Calculated properties

an amorphous solid of 12.2% Y2O3, 22.0% Al2O3, 65.8% SiO2 by moles was studied in r2SCAN+rVV10 (remark: a learned potential made the glass), where its average BEC of Al equals 2.74 e, its average BEC of O equals -1.78 e, its average BEC of Si equals 3.20 e and its average BEC of Y equals 3.59 e.
Within HSE06 + SOC, free holes in tetragonal Pt$_4$Zr$_3$Sb$_4$ (space group I$\bar{4}$2m, #121) is found to have a Seebeck coefficient (1e+18 cm⁻³ doping, 600 K) of 648 μV/K, a Seebeck coefficient (1e+19 cm⁻³ doping, 600 K) of 451 μV/K, a Seebeck coefficient (1e+20 cm⁻³ doping, 600 K) of 262 μV/K and a Seebeck coefficient (1e+21 cm⁻³ doping, 600 K) of 100 μV/K.
Within evGW@r2SCAN, KTlS3 (space group Cmc21) (+3.38% shear strain between [001] and [010]) is found to have a calculated E$_g$ of 2.41 eV.
HT-PtTiGe was studied in rVV10 (remark: doubtful: the average over energy may be far from the value at the Fermi level itself, and can even change the other way), where its density of states within about 0.4 eV of the Fermi energy equals 0.486 states/eV per atom.
The (110) facet of monoclinic Pd$_5$B$_2$ (space group C2/c, #15) was studied in r2SCAN, where its surface energy per unit area equals 1.70 J/m^2.
Within HSE06, SrSn5Te6 (space group C2/m) is found to have a calculated E$_g$ of 0.67 eV.
Within r2SCAN, tetragonal Cd$_2$Ni$_2$Ti$_5$ (space group I4/mmm, #139) is found to have an E$_{form}$ of -0.20 eV/atom.
monoclinic VCsP$_2$S$_7$ (space group C2, #5) was studied in r2SCAN (remark: without LO-TO splitting), where its highest optical phonon frequency at Γ equals 594 cm⁻¹.